Calculated properties

Calculations on C6H10Se6 (C2) (at 6 GPa) with r²SCAN+D3(BJ) yield a direction-averaged hole mass mh (harmonic mean) of 2.265 m_0.
With r2SCAN, we obtain for Ba3CaSn2 (Ibam) a me* along a of 0.15 m_0, an electron effective mass along [001] of 0.18 m_0 and an effective mass of electrons along the crystallographic b axis of 1.1 m_0.
Calculations on monoclinic AgMg₂InSe₄ (#8) with HSE06 yield a calculated lowest direct bandgap of 1.14 eV, a calculated fundamental gap including spin–orbit effects of 1.12 eV, a density of 4.47 g/cc and a decomposition energy (negative if stable) of 26 meV per atom.
Calculations on hexagonal uranium trialuminide (UAl₃) (#194) with r²SCAN, from the Fermi surface yield a directionally averaged Drude plasma energy of 2.51 eV.